Calculated properties

MgCd2Sc6Al3 [C2/m] | r²SCAN | mean first-shell distance ⟨R⟩ for the Al site: 3.150 Å